Computed values

- Mg5O4F2 (space group P-3m1, No. 164): vdW-DF3-opt2 density 3.38 g cm⁻³, energy relative to the most stable decomposition products 38 meV atom⁻¹
- CeMnO3 (space group Pnma, No. 62): r2SCAN+U density 6.55 g cm⁻³, N(EF) 0.459 per eV per atom